1. AgCu₈Se₆ (space group #148): DFT-r2SCAN silver 4d occupation number per atom 9.8, band center ε_4d − E_F of occupied Ag states -4.02 eV, copper 3d occupation number per atom 9.7, band center ε_3d − E_F of occupied Cu states -2.58 eV, selenium 4p occupation number per atom 4.7, band center ε_4p − E_F of occupied Se states -3.46 eV
2. Y₂Fe₃Co (space group #166): DFT-r2SCAN mean net atomic charge of Y from Bader analysis 1.42 e, mean net atomic charge of Fe from Bader analysis -0.62 e, mean net atomic charge of Co from Bader analysis -0.97 e